Simulation summary

Q: What does r2SCAN+rVV10 give for Na2TcI6 (P-31m)?
A: The volume of the unit cell is 333.1 Å³ and the number of atoms in the cell is 9.

Q: What does r2SCAN give for Ti₅Ta (P6̄2m)?
A: The unit cell volume (Z = 1) is 104.9 Å³.

Q: What does TM give for YZn₃ (Pm3̄m)?
A: The unit cell volume (Z = 1) is 74.22 Å³ and the volume per atom is 18.55 Å³.

Task: estimate the MACE-MPA-0 (machine-learned potential) result for YSc₄N₅ (R3̄m).
Answer: unit cell volume (hexagonal axes) 365.6 Å³, number of formula units Z 3 and volume per atom 12.19 Å³

Q: What does PET-MAD-S 1.6 (machine-learned potential) give for hafnium (Fm3̄m)?
A: The unit-cell volume (4 atoms) is 89.90 Å³.

Task: estimate the r2SCAN result for TiMo₄Cu (F4̄3m).
Answer: unit-cell volume 390.2 Å³, number of formula units Z 4 and volume per atom 16.26 Å³

Task: estimate the PBE result for LuCo2Be2 (I4/mmm).
Answer: cell volume V (Z = 2) 125.8 Å³

Task: estimate the r2SCAN+SOC result for GaGe₅ (P6̄m2).
Answer: cell volume V (6 atoms) 111.5 Å³

Q: What does MACE-MPA-0 (machine-learned potential) give for NbPt₃ (I4/mmm)?
A: The volume of the conventional unit cell is 128.3 Å³ and the number of formula units Z is 2.

Task: estimate the rev-vdW-DF2 result for Rb2BaSnI6 (R3).
Answer: conventional cell volume (hexagonal axes) 1531 Å³ and number of atoms in the cell 30

Task: estimate the PET-MAD-S 1.6 (machine-learned potential) result for antiperovskite Sc₃BIn (Pm3̄m).
Answer: volume of the conventional unit cell 102.8 Å³ and number of atoms in the cell 5

Q: What does HSE06 give for Nb₈Cr (I4/mmm)?
A: The cell volume V is 308.3 Å³ and the number of formula units Z is 2.